Calculated properties

AuI [P42/ncm], holes
functional: r²SCAN + spin-orbit coupling
thermopower S with 1e+18 carriers/cm³ at 300 K: 407 μV/K
thermopower S with 1e+19 carriers/cm³ at 300 K: 216 μV/K
thermopower S with 1e+20 carriers/cm³ at 300 K: 73 μV/K
thermopower S with 1e+21 carriers/cm³ at 300 K: 58 μV/K

AlGaHgSc [Pmmm, no. 47]
functional: RPA@r²SCAN
ΔEf: -0.4 eV/atom

LuCuAl [P-62m]
functional: DFT-r2SCAN
K0: 98 GPa

SnBa3S4 [Pmm2, no. 25], under an applied pressure of 4 GPa
functional: DFT-r2SCAN
remark: without LO-TO splitting
top zone-centre optical mode: 276 cm⁻¹

CuCaSr [C2/m, no. 12]
functional: DFT-r2SCAN
partial DOS of Sr 4d states at EF per eV and Sr atom: 0.76
partial DOS of Ca 3d states at EF per eV and Ca atom: 0.56
partial DOS of Cu 3d states at EF per eV and Cu atom: 0.048

Ag2CdSiSeS3 [Cm]
functional: DFT-r2SCAN
energy above the hull (EAH): 25 meV atom⁻¹
cohesion energy: 3.39 eV/atom
theoretical density: 4.79 g/cm^3

silicon clathrate IV
functional: DFT-HSE06
calculated minimum direct band gap: 1.76 eV
calculated Eg (with SOC): 1.68 eV
observed: Si (Fd-3m): smallest direct gap = 3.4 eV (300 K); Si (phase not stated): band gap = 1.12 eV (indirect, intrinsic)

PtVSe3Te [Pm, no. 6], nanosheet, 1 monolayer
functional: DFT-r2SCAN
net magnetization: 0.2 μB/atom